Calculated properties

gamma-CuMoO4 (space group P-1, No. 2) was studied in r2SCAN meta-GGA, where its conduction-band density-of-states effective mass equals 8.2 mₑ, its Nc at 300 K equals 5.9e+20 cm⁻³, its separation between the lowest conduction band and the next one of the same spin equals 0.24 eV, its hole mass equals 25 mₑ, its hole DOS effective mass equals 17 mₑ and its effective density of states in the valence band at 300 K equals 1.8e+21 cm⁻³.
Within r2SCAN+rVV10 and r2SCAN, orthorhombic Ba2MgP2 (space group Ibam, No. 72) is found to have an electron Fröhlich coupling constant of 1.11, an electron polaron binding energy Ep of 33 meV, an electron effective mass including polaronic renormalisation of 0.45 mₑ, a hole Fröhlich coupling constant of 1.17, an E_bind of the hole polaron of 35 meV and a m_pol (holes) of 0.52 mₑ.